Simulation summary

As₂O₆S in P2₁2₁2 was studied in r2SCAN+rVV10, where its average electron effective mass equals 1.80 m_e.
Within DFT-r2SCAN, Bi₂O₁₂S₃ in C2/c is found to have a cell volume per atom of 15 Å³/atom.
Within Eliashberg theory (on r2SCAN's linear response, with PBEsol's spin-orbit correction), the zirconium lead oxide Zr₃PbO in Cmcm is found to have a γ (r2SCAN, with SOC correction if any) of 19.24 mJ/(mol K²), a Tc (anisotropic Eliashberg, r2SCAN, any SOC correction included) of 12.3 K, a dimensionless e-ph coupling constant of 1.14, a Tc (isotropic Migdal–Eliashberg) of 11.7 K, a superconducting gap variation across the Fermi surface (r2SCAN, SOC-corrected where applicable) of 33 % and a clean-limit London penetration depth (r2SCAN, with any spin-orbit correction) of 100 nm.
A (101̄1) slab of barium iron hydride BaFe₂H₆ (thickness: approx. 9 Å, indexing: ordered cell, substitution: Cl for outermost H) was studied in DFT-PBEsol (remark: doubtful: the cells may differ in a second way, such as a distortion that only some of them made, so their differences needn't come from the stated change), where its z_max − z_min of the atomic positions equals 9.990 Å.
Within r2SCAN+rVV10, the P6₃/mcm Ti₅Si₃ (101̄0)/P2/c MgWO₄ (110) interface is found to have a closest atomic contact across the interface of 1.97 Å and an interface dipole potential of -0.975 eV.
Within r2SCAN+U, the nickel vanadium oxide NiV₃O₈ in P1 is found to have an effective hole mass along a direction 4° from the a axis of 1.5 m_e, a hole effective mass at 34° from the c axis of 14 m_e and a mh* (34° from b*) of 28 m_e.
Within DFT-r2SCAN, the magnesium cadmium zinc oxide Mg₂CdZnO₄ in I4̄2m is found to have a closest Mg–O contact distance of 1.98 Å, a closest Zn–O contact distance of 1.98 Å and a closest Cd–O contact distance of 2.19 Å.
the lanthanum cobalt germanide La₅CoGe₂ in Pnma was studied in DFT-r2SCAN, where its largest on-site spin moment (sphere-integrated) equals 0.32 μ_B.